{"formula": "triclinic Bi3AsO7", "sg": "P-1", "xc": "PBE", "conventional cell volume [Å³]": 324.7, "number of atoms in the cell": 22}